Calculated properties

Hf3ScC2Se2 (space group P3m1, No. 156) was studied in r²SCAN, where its mean Bader effective charge QB of Sc equals 1.65 e, its mean Bader effective charge QB of Hf equals 1.85 e, its mean Bader effective charge QB of C equals -2.28 e and its mean Bader effective charge QB of Se equals -1.32 e. InCuRu2Sc4 (space group R-3m, No. 166) was studied in r²SCAN, where its volume equals 17.8 Å³ per atom. CaSr4B3N6 (space group Im-3m, No. 229) was studied in r²SCAN, where its unscreened Drude plasma energy equals 1.97 eV, its lowest plasmon excitation energy equals 1.24 eV, its width of the transparent region above the plasmon frequency equals 0.00 eV, its solar absorptance αs (opaque) equals 79 %, its visible transmittance T_vis at a film thickness of 10 nm equals 94 % and its average imaginary part of the interband relative permittivity (800–2500 nm) equals 3.6. Within SevenNet-0 (machine-learned potential), CuFeGe (space group Cmcm, No. 63) is found to have a volume of 13.1 Å³ per atom.